Q: What does DFT-r2SCAN give for a substitutionally disordered alloy of (AgxCu1−x)2ZnSiS4 (x = 0.375) (Pc)?
A: The average silver–sulfur nearest-neighbour (NN) separation is 2.51 angstrom and the average copper–sulfur nearest-neighbour (NN) separation is 2.32 angstrom.

Q: What does DFT-r2SCAN give for a random alloy of Hf2Ge0.5Ni0.5 (I4/mcm)?
A: The average hafnium–germanium nearest-neighbour (NN) separation is 2.80 angstrom, the average hafnium–nickel nearest-neighbour (NN) separation is 2.76 angstrom, the average Ge–Ge nearest-neighbor distance is 2.75 angstrom, the average germanium–nickel nearest-neighbour (NN) separation is 2.62 angstrom and the average Ni–Ni nearest-neighbor distance is 2.54 angstrom.

Q: What does r²SCAN+U give for a substitutionally disordered alloy of VxGe1−xO2 (x = 0.75) (Pmma)?
A: The average vanadium–oxygen nearest-neighbour (NN) separation is 1.93 angstrom and the average germanium–oxygen nearest-neighbour (NN) separation is 1.90 angstrom.

Q: What does DFT-r2SCAN give for a substitutionally disordered alloy of LaGdO3 (P-3m1)?
A: The average lanthanum–oxygen nearest-neighbour (NN) separation is 2.51 angstrom and the average gadolinium–oxygen nearest-neighbour (NN) separation is 2.44 angstrom.